Simulation summary

We ran Boltzmann equation in the hybrid HSE06 on cobalt sesquioxide in #60 (temperature: 300) and found that its directionally averaged HSE06 κ_L at room temperature is 65.2 W/m-K, its phonon thermal conductivity κ_ph in the direction where it is lowest, from the Boltzmann equation with HSE06 at room temperature is 53.23 W/m-K, its ratio of κ_L along the most conductive direction to that along the least conductive at room temperature (Boltzmann transport, HSE06) is 1.35, its mean ratio of phonon linewidth to phonon frequency at room temperature from the Boltzmann equation with HSE06 force constants is 0.35 % and its HSE06 BTE fraction of phonon thermal conductivity arising from intermode tunneling at room temperature is 0.51 %.